Computed values

r²SCAN+U predicts that Ca<sub>2</sub>CrTa<sub>2</sub>O<sub>8</sub> (space group P-1) has a Pugh's ductility index (B/G) of 2.31, a longitudinal sound velocity v<sub>L</sub> of 4.92 km/s, a transverse elastic wave velocity v<sub>t</sub> of 2.58 km/s, an average sound velocity of 2.88 km/s, a θ<sub>D</sub> of 368 K and a minimum lattice thermal conductivity of 1.0 W m⁻¹ K⁻¹.
r²SCAN+rVV10 predicts that Y<sub>3</sub>RuI<sub>3</sub> (space group P2<sub>1</sub>/m) (remark: metallic, and in good metals electrons carry most of the heat) has a Pugh's ductility index (B/G) of 1.61, a longitudinal sound velocity v<sub>L</sub> of 3.15 km/s, a transverse elastic wave velocity v<sub>t</sub> of 1.84 km/s, an average sound velocity of 2.04 km/s, a θ<sub>D</sub> of 192 K and a minimum lattice thermal conductivity of 0.38 W m⁻¹ K⁻¹.
r2SCAN predicts that Y<sub>6</sub>Mg<sub>5</sub>Ga (space group Cmmm) (remark: metallic, and in good metals electrons carry most of the heat) has a Pugh's ductility index (B/G) of 1.61, a longitudinal sound velocity v<sub>L</sub> of 4.80 km/s, a transverse elastic wave velocity v<sub>t</sub> of 2.80 km/s, an average sound velocity of 3.10 km/s, a θ<sub>D</sub> of 309 K and a minimum lattice thermal conductivity of 0.65 W m⁻¹ K⁻¹.
r2SCAN predicts that MnNi<sub>6</sub>Rh<sub>2</sub> (space group C2/m) (remark: metallic, and in good metals electrons carry most of the heat) has a Pugh's ductility index (B/G) of 2.10, a longitudinal sound velocity v<sub>L</sub> of 5.75 km/s, a transverse elastic wave velocity v<sub>t</sub> of 3.10 km/s, an average sound velocity of 3.46 km/s, a θ<sub>D</sub> of 454 K and a minimum lattice thermal conductivity of 1.3 W m⁻¹ K⁻¹.
r2SCAN gives Zr<sub>2</sub>CuAl<sub>3</sub> (space group R-3m) (remark: metallic, and in good metals electrons carry most of the heat) a Pugh's ductility index (B/G) of 1.45, a longitudinal sound velocity v<sub>L</sub> of 6.68 km/s, a transverse elastic wave velocity v<sub>t</sub> of 4.00 km/s, an average sound velocity of 4.43 km/s, a θ<sub>D</sub> of 514 K and a minimum lattice thermal conductivity of 1.2 W m⁻¹ K⁻¹.
r2SCAN predicts that La<sub>2</sub>MgNi<sub>4</sub>Ga<sub>3</sub> (space group P-4m2) (remark: metallic, and in good metals electrons carry most of the heat) has a Pugh's ductility index (B/G) of 6.72, a longitudinal sound velocity v<sub>L</sub> of 4.04 km/s, a transverse elastic wave velocity v<sub>t</sub> of 1.43 km/s, an average sound velocity of 1.62 km/s, a θ<sub>D</sub> of 185 K and a minimum lattice thermal conductivity of 0.56 W m⁻¹ K⁻¹.
r²SCAN+rVV10 predicts that Hf2Se3S (space group P-3m1) has a Pugh's ductility index (B/G) of 1.42, a longitudinal sound velocity v<sub>L</sub> of 3.13 km/s, a transverse elastic wave velocity v<sub>t</sub> of 1.88 km/s, an average sound velocity of 2.08 km/s, a θ<sub>D</sub> of 213 K and a minimum lattice thermal conductivity of 0.45 W m⁻¹ K⁻¹.
r2SCAN predicts that Y<sub>4</sub>Mn<sub>7</sub>Ge<sub>6</sub> (space group Im-3m) (remark: metallic, and in good metals electrons carry most of the heat) has a Pugh's ductility index (B/G) of 1.39, a longitudinal sound velocity v<sub>L</sub> of 5.05 km/s, a transverse elastic wave velocity v<sub>t</sub> of 3.06 km/s, an average sound velocity of 3.38 km/s, a θ<sub>D</sub> of 382 K and a minimum lattice thermal conductivity of 0.90 W m⁻¹ K⁻¹.